Task: estimate the hybrid DFT (HSE06) result for ScSbO4 (Cmmm) (-3% biaxial strain in the (010) plane, other dimensions held).
Answer: computed bandgap energy 4.10 eV

Task: estimate the DFT-PBEsol result for Li₄AgCl₅ (R3m) ([11̄00] axis strained uniaxially by +1%).
Answer: lowest zone-center optical phonon frequency (negative if imaginary) 20.82 1/cm, average high-frequency dielectric constant 2.804 and isotropically averaged refractive index n(λ → ∞) 1.675

Task: estimate the r2SCAN+rVV10 result for dilithium naphthalenedicarboxylate (C₁₂H₆Li₂O₄) (P2₁/c).
Answer: shear elastic modulus 15.1 GPa, elastic modulus 39.5 GPa, transverse contraction ratio 0.31, theoretical density 1.69 g cm⁻³, bulk modulus 20.0 GPa and elastic anisotropy index Aᵁ 6.8

Q: What does DFT-PBEsol give for V5Si (Cmmm)?
A: The volume is 12.8 Å^3/atom.

Task: estimate the r2SCAN+rVV10 result for Ba5Ag2N (Fmmm).
Answer: magnetic moment 0.08 μ_B/atom

Task: estimate the r2SCAN+rVV10 result for Ba₃Zr₂Se₇ (I4/mmm).
Answer: ratio of bulk modulus to shear modulus 2.08, longitudinal speed of sound 4.20 km s⁻¹, S-wave velocity V_S 2.27 km s⁻¹, mean sound velocity v_m 2.53 km s⁻¹, θ_D 242 K and minimum lattice contribution to the thermal conductivity 0.50 W/(m K)

Q: What does DFT (r2SCAN) give for SrCu₂F₈ (I4̄)?
A: The energy offset between the first and second valence bands is 0.00 eV.

Task: estimate the hybrid DFT (HSE06) result for ZrCr2Mn (F-43m).
Answer: lowest zone-center optical phonon frequency (negative if imaginary) 227.4 1/cm

Task: estimate the DFT (r2SCAN) result for Ta₂Pt₉Al (P4/mmm).
Answer: plasma energy 2.38 eV, √⟨v_F²⟩ 2.44 ×10⁵ m/s, ρλ 23.6 ×10⁻¹⁶ Ω m², lowest plasma frequency ω_p 1.75 eV, Drude plasma energy (maximum over directions) 2.63 eV and resistivity × MFP along the best axis 19.2 ×10⁻¹⁶ Ω m²

Task: estimate the r2SCAN+rVV10 result for alpha-Zr₂N₂S.
Answer: shear elastic modulus 87 GPa and elastic modulus 224 GPa

Task: estimate the DFT (r2SCAN) result for Cs₂PtC₂ (P3̄m1) (at T = 600 K).
Answer: frequency at which the normalised accumulated lattice thermal conductivity reaches 50% 91 1/cm and frequency at which the normalised accumulated lattice thermal conductivity reaches 90% 409 1/cm

Task: estimate the HSE06+D3(BJ) result for ordered Cd₀.₂₅Hg₀.₇₅O (Pm) (biaxially strained by +2% in the (010) plane).
Answer: computed bandgap energy 1.35 eV

Task: estimate the DFT (r2SCAN) result for the 193Ir Mössbauer spectrum of Ti₄Ir₃ (P1̄).
Answer: mean IS (vs. metallic Ir) 1.44 mm/s

Q: What does r2SCAN+U shifted to the HSE06 gap give for MnGaBr2F (P4/mmm)?
A: The computed excess of the optical onset over the energy gap is 0.62 eV, the direct absorption onset at α = 10 μm⁻¹ is 4.04 eV, the α_direct at λ = 589 nm is 0.00 per μm and the ideal solar cell efficiency for a 0.5 μm thick absorber with direct absorption only is 2.4 %.

Q: What does DFT (r2SCAN) give for Nb2Rh2InBi (I-42d)?
A: The avg. Bader charge (Nb) is 1.25 e, the avg. Bader charge (Rh) is -1.30 e, the avg. Bader charge (In) is 0.17 e and the avg. Bader charge (Bi) is -0.09 e.

Q: What does r2SCAN+rVV10 give for Fm-3m Au(111) on P42/mnm MgF2(100) (remark: this method failed a lab check: work of separation)?
A: The work per unit area to separate the interface into two free surfaces is 0.32 J m-2.

Task: estimate the r2SCAN and r2SCAN+rVV10 result for Ga4SbAs3 (P-43m).
Answer: clamped-ion dielectric permittivity ε(∞) 13.0, ε_ion 1.81, refractive index 3.60, double refraction 0.000, below-gap reflectance 0.320 and electronic polarizability 36.6 Å³ per formula unit

Task: estimate the PBEsol+DMFT result for FeSi-type manganese monosilicide.
Answer: maximum dynamically screened moment of a d shell in the paramagnetic state 0.803 Bohr magnetons, maximum short-time (τ = 0) d-shell moment 2.038 Bohr magnetons and mass enhancement factor 2.007

Q: What does hybrid DFT (HSE06) give for ordered AgZnAl₀.₅Ga₀.₅Te₃ (P1) (under 1.5 GPa)?
A: The lowest zone-center optical phonon frequency (negative if imaginary) is 32.95 1/cm.

Task: estimate the DFT (r2SCAN) result for Sr₂ScAu₃Sn₄ (P4̄m2).
Answer: Au–Sn nearest-neighbor distance 2.71 angstrom, Sc–Sn nearest-neighbor distance 2.87 angstrom and Sr–Au nearest-neighbor distance 3.48 angstrom

Q: What does DFT (r2SCAN) give for Zr₈Co₂IrCu(110) (C222) (top layer Zr, then Zr₂CoIr)?
A: The E_vac − E_F is 3.78 eV.

Task: estimate the hybrid DFT (HSE06) result for Sr₂CdIrO₆ (C2/m).
Answer: computed bandgap energy 2.00 eV

Task: estimate the r2SCAN+rVV10 result for SnGe2O5 (P-3).
Answer: volume 12.6 Å^3/atom

Q: What does DFT (r2SCAN) give for YAlSi₂ (P3̄m1)?
A: The shear elastic modulus is 41.1 GPa, the elastic modulus is 106 GPa, the transverse contraction ratio is 0.29, the theoretical density is 3.63 g cm⁻³, the bulk modulus is 84.0 GPa and the elastic anisotropy index Aᵁ is 0.62.

Q: What does DFT (r2SCAN) give for ordered In₀.₂₅Al₀.₇₅P₀.₇₅Sb₀.₂₅ (R3m)?
A: The cell parameter a is 4.066 angstrom, the lattice constant c is 40.01 angstrom, the theoretical density is 3.569 g cm⁻³ and the nearest-neighbor distance averaged over all atoms is 2.432 angstrom.

Q: What does r2SCAN+rVV10 give for Au₂RuTe₃ (Pm)?
A: The theoretical density is 10.74 g cm⁻³, the energy relative to competing phases is 58 meV per atom, the cohesive energy E_c is 3.81 eV per atom and the DOS(E_F) is 0.24 per eV per atom.

Task: estimate the DFT (r2SCAN) result for SrAg2GeS4 (I222).
Answer: bulk modulus 48 GPa

Task: estimate the DFT (r2SCAN) result for V4Ge2C (Pbam).
Answer: DOS at E_F 0.59 per eV per atom

Q: What does PET-MAD-S 1.6 (machine-learned potential) give for CdZn3S3Te (P3m1)?
A: The lowest zone-center optical phonon frequency (negative if imaginary) is 40.78 1/cm.

Task: estimate the DFT (r2SCAN) result for Mg₂GaSbO₆ (R3).
Answer: frequency of the most intense Raman mode 718 1/cm, Raman peak area percent (strongest line) 48, Raman efficiency dS/dΩ of the most intense line 130 ×10⁻⁹ per cm per sr, differential Raman cross section per unit volume summed over all lines 260 ×10⁻⁹ per cm per sr and average high-frequency dielectric constant ε_∞ 3.67

Task: estimate the DFT (r2SCAN) result for SrMg₄In₄ (P4₂/nmc).
Answer: number of 5s electrons per indium atom in filled states 1.5, indium 5s band centre (filled states only, Fermi level at zero) -5.56 eV, number of 5p electrons per indium atom in filled states 3.0 and indium 5p band centre (filled states only, Fermi level at zero) -2.29 eV

Task: estimate the DFT (r2SCAN) result for Tm₃Mn₃Ga₂Si (P6̄2m) (remark: 4f moments left out).
Answer: log-log slope of magnetic moment versus volume 0.60 and bulk modulus 80.2 GPa